First-principles data

When Y6In2O (Fm-3m) is calculated with r2SCAN, the shear modulus of elasticity is 32.2 GPa, the Young modulus is 83.0 GPa, the lateral contraction ratio ν is 0.29, the mass density is 5.67 g/cm^3, the bulk modulus (K) is 65.3 GPa and the A_U is 0.46.

We ran r2SCAN on tetragonal SrMgRu2Ge2 (P4mm, #99) and found that its shear modulus of elasticity is 38.7 GPa, its Young modulus is 97.4 GPa, its lateral contraction ratio ν is 0.26, its mass density is 6.24 g/cm^3, its bulk modulus (K) is 62.5 GPa and its A_U is 1.4.